First-principles data

crystal & space group & functional & remark & result \\
\hline
CaMgFeGa$_2$ & P4/mmm & PET-OMat-S (machine-learned potential) & not the ground state & unit cell volume 103.2 Å³; number of atoms in the cell 5; volume per atom 20.63 Å³ \\
ZnPaF6 & Fm-3m & r2SCAN & - & unit cell volume (Z = 4) 600.3 Å³; volume per atom 18.76 Å³ \\
TiBiO4 & Cmcm & PBEsol & - & unit cell volume (24 atoms) 316.2 Å³ \\
Ni$_4$CoO$_8$ & C2/m & HSE06 & - & unit cell volume 260.0 Å³; number of formula units Z 2 \\
δ-Ni$_2$Al$_3$ & - & PBEsol & - & unit cell volume 67.47 Å³; number of atoms in the cell 5 \\
LaHgSi & P63/mmc & HSE06 & - & unit cell volume 148.2 Å³; number of formula units Z 2; volume per atom 24.70 Å³ \\
Sn$_2$C$_3$Si$_3$ & P3m1 & PBEsol & - & unit cell volume 122.6 Å³; number of atoms in the cell 8; volume per atom 15.33 Å³ \\
chalcopyrite BeGeN$_2$ & - & PBEsol & - & unit cell volume (16 atoms) 147.1 Å³ \\
VGe$_3$S$_8$ & Immm & r²SCAN+D3(BJ) & not the ground state; doubtful & unit cell volume (24 atoms) 454.6 Å³ \\
Pb$_2$Zr$_3$O$_8$ & C2/m & vdW-DF3-opt1 & - & unit cell volume (26 atoms) 406.9 Å³; volume per atom 15.65 Å³ \\
WSb$_3$(PO$_4$)$_6$ & R3 & r²SCAN+U & - & unit cell volume (hexagonal axes, 102 atoms) 1445 Å³ \\
Hf$_2$ZrTiN$_4$ & C2/m & r2SCAN & - & unit cell volume 179.8 Å³; number of atoms in the cell 16; volume per atom 11.24 Å³ \\
TaWMo$_2$S$_8$ & P3m1 & rVV10 & - & unit cell volume (12 atoms) 227.0 Å³ \\
V$_2$MoO$_8$ & C2/m & r2SCAN & - & unit cell volume 274.9 Å³; number of atoms in the cell 22 \\
Ga$_2$O$_3$ (gallia) & R3m & r2SCAN & - & unit cell volume (hexagonal axes, 15 atoms) 154.0 Å³ \\
NbPtSn & F$\bar{4}$3m & r2SCAN & - & unit cell volume 247.1 Å³; number of atoms in the cell 12 \\
TiNi$_5$ & F$\bar{4}$3m & r2SCAN & - & unit cell volume 273.8 Å³; number of formula units Z 4 \\
Li$_5$AmO$_5$ & C2/m & r2SCAN & - & unit cell volume 237.2 Å³; number of atoms in the cell 22 \\
CdZn$_2$HgTe$_4$ & I$\bar{4}$ & HSE06 & - & unit cell volume (16 atoms) 511.5 Å³ \\
Sr$_2$HfTiO$_6$ & Amm2 & PBEsol & - & unit cell volume (20 atoms) 258.9 Å³ \\
delafossite CuRhO2 & R-3m & PBE & - & unit cell volume (hexagonal axes, Z = 3) 146.2 Å³ \\
Rb$_2$InScS$_4$ & P$\bar{3}$m1 & PET-MAD-S 1.6 (machine-learned potential) & - & unit cell volume 198.8 Å³; number of atoms in the cell 8; volume per atom 24.85 Å³ \\
D022 TaPd3 & I4/mmm & r²SCAN0 & - & unit cell volume (Z = 2) 119.4 Å³ \\
CaMgO$_2$ (calcium magnesium oxide) & P4/nmm & r2SCAN & - & unit cell volume (Z = 20) 940.8 Å³ \\